{"formula": "tetragonal BaO2", "xc": "r²SCAN", "remark": "doubtful: two programs disagree under PBEsol", "unit cell dimension c [Å]": 6.858, "experiment": "a = 3.815, c = 6.851 Å (tetragonal CaC2 type, 298 K)"}
{"formula": "La2EuS4", "sg": "I-42d, no. 122", "case": "temp. 300 K", "xc": "r²SCAN", "median free path of the heat carriers [nm]": 35, "median group velocity v_g of the heat carriers [km/s]": 2.3, "median phonon lifetime (heat-carrying modes) [ps]": 14}
{"formula": "La2Ni8SiGe", "sg": "Immm", "xc": "PBEsol", "longitudinal sound velocity v_l (polycrystalline) [km/s]": 5.234, "aggregate shear-wave velocity V_S [km/s]": 2.645, "Debye temperature derived from elastic moduli [K]": 365.8}
{"formula": "Li2ThGeSe4", "sg": "P2/m, no. 10", "xc": "r²SCAN", "closest Li–Se contact distance [Å]": 2.82, "closest Ge–Se contact distance [Å]": 2.84, "closest Th–Se contact distance [Å]": 2.87}